First-principles data

Task: estimate the PET-OMat-S (machine-learned potential) result for MoNiSi in F-43m.
Answer: unit-cell volume 174.3 Å³ and number of formula units Z 4

Task: estimate the r2SCAN result for Rh2SnSr6 in Immm.
Answer: unit-cell volume (Z = 4) 1218 Å³

Q: What does r2SCAN give for Ba2Cu3NaS5 in C2/m?
A: The unit-cell volume is 939.0 Å³ and the number of formula units Z is 4.

Q: What does r2SCAN give for CGaMoV in P-3m1?
A: The unit-cell volume (Z = 2) is 99.76 Å³.

Q: What does PBEsol give for FeMnNi5Pt in P4/mmm?
A: The unit-cell volume (Z = 1) is 91.39 Å³.

Q: What does PBE give for fluorite-type CoSi2 in Fm-3m?
A: The unit-cell volume is 155.0 Å³ and the number of atoms in the cell is 12.

Task: estimate the r2SCAN+SOC result for CuPtTi in P-6m2.
Answer: unit-cell volume (3 atoms) 43.15 Å³

Task: estimate the r2SCAN+rVV10 result for Tl3Nd3NpS8 in R-3m.
Answer: unit-cell volume (hexagonal axes, 45 atoms) 1310 Å³

Q: What does r2SCAN+U+rVV10 give for CuHO5Si2 in P-1?
A: The unit-cell volume (18 atoms) is 219.8 Å³.

Q: What does LDA give for CaGa2O4 in Pna21?
A: The unit-cell volume is 696.1 Å³ and the number of atoms in the cell is 56.

Task: estimate the rev-vdW-DF2 result for PtSe4Sn in C2/m.
Answer: unit-cell volume (Z = 2) 285.8 Å³ and volume per atom 23.82 Å³

Task: estimate the PBEsol result for Cu3GaY2 in Cm.
Answer: unit-cell volume (Z = 2) 212.3 Å³

Task: estimate the PBE+U result for RuFeCd2O6 in Cmcm.
Answer: unit-cell volume (Z = 4) 703.6 Å³

Q: What does r2SCAN+D3(BJ)-ATM give for Ti6AlSiC4 in P-6m2?
A: The unit-cell volume is 146.6 Å³ and the number of atoms in the cell is 12.

Task: estimate the r2SCAN+U result for O7V3 in P21/m.
Answer: unit-cell volume (20 atoms) 305.4 Å³ and volume per atom 15.27 Å³

Task: estimate the r2SCAN result for KIn2 in Imma.
Answer: unit-cell volume (12 atoms) 382.6 Å³